PBEsol+DMFT run on Co8Pt in I4/mmm, +1% uniaxial strain along [110] finished: largest lasting moment of a d shell in the paramagnet = 0.761 μB, largest instantaneous moment of a d shell = 1.622 μB, mass enhancement of the quasiparticles = 2.182